DFT results

- La2Sb2O7 [P1]: r²SCAN mean Bader effective charge Q_B of La 2.17 e, mean Bader effective charge Q_B of Sb 2.51 e, mean Bader effective charge Q_B of O -1.34 e
- perovskite-type GdRh3B: r²SCAN mean Bader effective charge Q_B of Gd 1.60 e, mean Bader effective charge Q_B of Rh -0.51 e, mean Bader effective charge Q_B of B -0.08 e
- Fe11InO16 [Cmcm]: r2SCAN+U mean Bader effective charge Q_B of Fe 1.73 e, mean Bader effective charge Q_B of In 1.90 e, mean Bader effective charge Q_B of O -1.31 e
- Ni2GaSi [P4/mmm]: r²SCAN mean Bader effective charge Q_B of Ni -0.43 e, mean Bader effective charge Q_B of Ga 0.30 e, mean Bader effective charge Q_B of Si 0.57 e
- C6H6N4S4 [C2/c]: r2SCAN+rVV10 mean Bader effective charge Q_B of C 0.27 e, mean Bader effective charge Q_B of H 0.07 e, mean Bader effective charge Q_B of N -0.76 e, mean Bader effective charge Q_B of S 0.25 e
- Ba3ScB9O18 [P63/m]: r²SCAN mean Bader effective charge Q_B of Ba 1.70 e, mean Bader effective charge Q_B of Sc 2.20 e, mean Bader effective charge Q_B of B 2.41 e, mean Bader effective charge Q_B of O -1.61 e
- CsScH2As2O8 [P21/c]: r²SCAN mean Bader effective charge Q_B of Cs 0.91 e, mean Bader effective charge Q_B of Sc 2.20 e, mean Bader effective charge Q_B of H 0.64 e, mean Bader effective charge Q_B of As 2.85 e, mean Bader effective charge Q_B of O -1.26 e
- Sc5Pt3 [P63/mcm]: r²SCAN mean Bader effective charge Q_B of Sc 1.45 e, mean Bader effective charge Q_B of Pt -2.37 e
- K3Ni2Cl7 [I4/mmm]: r2SCAN+U mean Bader effective charge Q_B of K 0.88 e, mean Bader effective charge Q_B of Ni 1.19 e, mean Bader effective charge Q_B of Cl -0.72 e
- Sr2YMnO5 [Cmc21]: r2SCAN+U mean Bader effective charge Q_B of Sr 1.57 e, mean Bader effective charge Q_B of Y 2.16 e, mean Bader effective charge Q_B of Mn 1.72 e, mean Bader effective charge Q_B of O -1.41 e
- YTi2Si4 [Immm]: r²SCAN mean Bader effective charge Q_B of Y 1.55 e, mean Bader effective charge Q_B of Ti 1.27 e, mean Bader effective charge Q_B of Si -1.02 e
- Ba2AuZrTe5 [Cmc21]: r2SCAN+rVV10 mean Bader effective charge Q_B of Ba 1.38 e, mean Bader effective charge Q_B of Au -0.42 e, mean Bader effective charge Q_B of Zr 1.81 e, mean Bader effective charge Q_B of Te -0.83 e
- Ti2NiGa [P4/mmm]: r²SCAN mean Bader effective charge Q_B of Ti 1.12 e, mean Bader effective charge Q_B of Ni -1.28 e, mean Bader effective charge Q_B of Ga -0.97 e
- Ag2AuSb [P4/mmm]: r²SCAN mean Bader effective charge Q_B of Ag 0.11 e, mean Bader effective charge Q_B of Au -0.44 e, mean Bader effective charge Q_B of Sb 0.21 e
- Nb4GeC2As [P-6m2]: r²SCAN mean Bader effective charge Q_B of Nb 1.45 e, mean Bader effective charge Q_B of Ge -0.94 e, mean Bader effective charge Q_B of C -1.86 e, mean Bader effective charge Q_B of As -1.12 e
- ZrZnAl [P63/mmc]: r²SCAN mean Bader effective charge Q_B of Zr 1.22 e, mean Bader effective charge Q_B of Zn -1.55 e, mean Bader effective charge Q_B of Al 0.33 e